Calculated properties

intermetallic Y5Ir2 [#15] was studied in r2SCAN, where its first-neighbor distance r(Y–Ir) equals 2.74 Å.
Within r2SCAN, the lithium barium silver oxide LiBa2AgO4 [#123] is found to have a first-neighbor distance r(Ag–O) of 2.03 Å, a first-neighbor distance r(Li–O) of 2.12 Å and a first-neighbor distance r(Ba–O) of 2.78 Å.
Within r2SCAN, RaYbCuS3 [Cmcm] is found to have a first-neighbor distance r(Cu–S) of 2.32 Å, a first-neighbor distance r(Yb–S) of 2.68 Å and a first-neighbor distance r(Ra–S) of 3.26 Å.
Y2ScZrAs4 [P2/m] was studied in r2SCAN, where its first-neighbor distance r(Sc–As) equals 2.76 Å, its first-neighbor distance r(Zr–As) equals 2.76 Å and its first-neighbor distance r(Y–As) equals 2.87 Å.
Within r2SCAN, intermetallic Sc2Co3Pd [#194] is found to have a nearest-neighbour spacing d(Co–Co) of 2.36 Å, a first-neighbor distance r(Co–Pd) of 2.62 Å and a first-neighbor distance r(Sc–Co) of 2.84 Å.
Within r2SCAN, the cesium barium calcium hydride Cs3BaCa2H9 [#164] is found to have a first-neighbor distance r(Ca–H) of 2.25 Å, a first-neighbor distance r(Ba–H) of 2.58 Å and a first-neighbor distance r(Cs–H) of 3.34 Å.
Within r2SCAN+rVV10, C11H13Cl2N3OPt [#2] is found to have a first-neighbor distance r(N–H) of 1.03 Å, a first-neighbor distance r(H–C) of 1.08 Å, a first-neighbor distance r(C–O) of 1.23 Å, a nearest-neighbour spacing d(N–N) of 1.33 Å, a first-neighbor distance r(N–C) of 1.34 Å and a first-neighbor distance r(N–Pt) of 1.97 Å.
intermetallic Ni5Zn [#59] was studied in r2SCAN, where its nearest-neighbour spacing d(Ni–Ni) equals 2.44 Å and its first-neighbor distance r(Ni–Zn) equals 2.48 Å.
Al3 As1 Te3 [#8] was studied in r2SCAN+rVV10, where its first-neighbor distance r(Al–As) equals 2.47 Å and its first-neighbor distance r(Al–Te) equals 2.53 Å.
intermetallic SrPt6Ga4 [#187] was studied in r2SCAN, where its first-neighbor distance r(Pt–Ga) equals 2.53 Å and its first-neighbor distance r(Sr–Ga) equals 3.20 Å.
Within r2SCAN, the tungsten iridium platinum boride W2Ir2PtB5 [#44] is found to have a nearest-neighbour spacing d(B–B) of 1.77 Å, a first-neighbor distance r(Ir–B) of 2.18 Å, a first-neighbor distance r(W–B) of 2.19 Å and a first-neighbor distance r(Pt–B) of 2.23 Å.
Within r2SCAN+U, the lithium lanthanum neptunium oxide LiLaNpO5 [#15] is found to have a first-neighbor distance r(Li–O) of 1.97 Å, a first-neighbor distance r(Np–O) of 1.98 Å and a first-neighbor distance r(La–O) of 2.35 Å.
Rb3InTh2Te6 [C2/m] was studied in r2SCAN+rVV10, where its first-neighbor distance r(Th–Te) equals 2.97 Å, its first-neighbor distance r(In–Te) equals 3.35 Å and its first-neighbor distance r(Rb–Te) equals 3.56 Å.
Cu2CdSiSe2S2 [Fmm2] was studied in r2SCAN, where its first-neighbor distance r(Si–S) equals 2.16 Å, its first-neighbor distance r(Cu–S) equals 2.29 Å, its first-neighbor distance r(Si–Se) equals 2.29 Å and its first-neighbor distance r(Cd–S) equals 2.58 Å.
Within r2SCAN, intermetallic BaMg2Au4Zn [#166] is found to have a first-neighbor distance r(Au–Zn) of 2.66 Å, a first-neighbor distance r(Mg–Au) of 2.75 Å and a first-neighbor distance r(Ba–Au) of 3.42 Å.
RbNa2NpCl6 [R3] was studied in r2SCAN+rVV10, where its first-neighbor distance r(Na–Cl) equals 2.72 Å, its first-neighbor distance r(Np–Cl) equals 2.76 Å and its first-neighbor distance r(Rb–Cl) equals 3.17 Å.